r²SCAN run on RhPS(001) surface [Pca21, #29], S termination above Rh, from the bulk band edges finished: E_vac − E_CBM = 4.09 eV
r2SCAN+rVV10 shifted to the HSE06 gap run on CsNpSe2 [P63/mmc] finished: calculated absorption onset relative to the band gap = 0.25 eV, absorption threshold for vertical transitions at α = 10 μm⁻¹ = 2.03 eV, photovoltaic efficiency limit of a 0.5 μm film from direct optical transitions = 24.4 %
HSE run on Sr2Ag [Pnnm, #58], at a pressure of 2 GPa (remark: doubtful: the k-mesh, or the interpolation on it, may be too coarse) finished: density of states N(E) averaged over approximately EF ± 0.2 eV = 0.641 states/eV per atom
PET-MAD-S 1.6 (machine-learned potential) run on Be17Ta2 [R-3m], neutral Be vacancy (12-fold site), 38-atom cell, Ta-rich finished: energy of formation = 1.45 eV